Simulation summary

According to r2SCAN+rVV10, Er₂TeSe₂ (Immm) has an electron DOS effective mass of 0.48 m_e, an effective density of states for electrons at T = 300 K of 8.2e+18 cm⁻³, a ΔE to next CB of 0.91 eV, an effective mass of a hole (m*_h) of 0.46 m_e, a DOS effective mass m*_DOS (holes) of 0.74 m_e and an effective density of states in the valence band at 300 K of 1.6e+19 cm⁻³.
According to r2SCAN, Sr4Sn5Si2 (P2/m) has a worst-axis resistivity scaling figure of merit ρ_0 × λ of 33.9 ×10⁻¹⁶ Ω m².
At the r2SCAN+U level, FeV(PO₄)₂F₂ (P-1) shows an electron effective mass at 2° from the a axis of 1.8 m_e, an electron effective mass along an axis tilted 20 degrees from [1−1−1] of 15 m_e and an electron effective mass m* along a direction tilted 13° from the reciprocal axis b* of 20 m_e.
At the r2SCAN level, ordered AlSb₀.₅As₀.₅ (I-42d) shows a temperature derivative of the valence band maximum energy at 300 K without thermal expansion of 0.20 meV/K, a zero-point renormalization of the valence band maximum at fixed lattice parameters of 32 meV and a phonon-induced shift of the valence band top at T = 300 K in a fixed cell of 74 meV.
According to r2SCAN, Mg₃Rh₄B₂ (P2/m) has a rigidity modulus of 66.4 GPa, a Young's modulus E of 172 GPa, a Poisson's ratio (μ) of 0.29, a crystallographic density D_x of 7.19 g/cc, a bulk modulus under hydrostatic loading of 136 GPa and a universal elastic anisotropy (A_U) of 0.86.
According to PBEsol, Al₃Sb₂Se (Immm) has a ΔH_f of -0.2 eV/atom.
At the r2SCAN+rVV10 with HSE06 band edges level, an As vacancy defect (v_As) in Ba₃Al₃As₅ (R-3c) (at (0.63, 0, 0.25) on a 18e lattice site) (remark: further charges may be stable) shows a free-to-bound emission linewidth at 300 K (hole capture in charge state 0) of 0.37 eV.
According to r2SCAN+rVV10, La₄IrPtI₂ (P2/m) has a reflectance dip wavelength of 480 nm and a reflectance at the local minimum of the reflection spectrum of 24 %.
According to SOGGA, Ag₂CdS₂ (P2₁/c) has an average volume per atom of 19 Å^3/atom.
At the r2SCAN+rVV10 level, C₈H₁₂N₂NiO₄S₂ (P2₁) shows an average QTAIM charge of N of -1.09 e, an average QTAIM charge of H of 0.13 e, an average QTAIM charge of Ni of 1.31 e, an average QTAIM charge of C of 0.56 e, an average QTAIM charge of O of -1.26 e and an average QTAIM charge of S of -0.06 e.
At the r2SCAN level, CsIr(PO₄)₂ (C2/m) shows a highest spin moment in any atom-centred sphere of 0.71 μB.
At the r2SCAN with spin–orbit coupling level, holes in Sc2OSe2 (C2/m) shows a (PF/τ)_max (300 K) of 7.3 ×10¹⁰ W/(m K² s), a (PF/τ)_max (600 K) of 22 ×10¹⁰ W/(m K² s) and a (PF/τ)_max (900 K) of 38 ×10¹⁰ W/(m K² s).